First-principles data

[PET-OMAD-S (machine-learned potential)] CdTe (P6222): cell volume V = 182.4 Å³, number of formula units Z = 3
[GGA-PBE] BaSnF6 (No. 148): volume of the conventional unit cell (hexagonal axes) = 556.0 Å³, number of formula units Z = 3
[GGA-PBEsol] Ir2Bi2SeS (P21): volume of the unit cell = 240.4 Å³, number of atoms in the cell = 12
[PET-OMat-S (machine-learned potential)] PdCo2 (No. 194): conventional cell volume = 77.03 Å³, number of formula units Z = 2
[r²SCAN] Rb2Po2O5 (No. 32): conventional cell volume = 345.1 Å³, number of atoms in the cell = 18
[SevenNet-l3i5 (machine-learned potential)] VW2Si6 (Fmmm): volume of the conventional unit cell (36 atoms) = 481.9 Å³
[r²SCAN] K2CuAs (No. 63): volume of the conventional unit cell (16 atoms) = 445.3 Å³
[r²SCAN] Zn3H2Cl4 (No. 43): unit cell volume = 1714 Å³, number of formula units Z = 8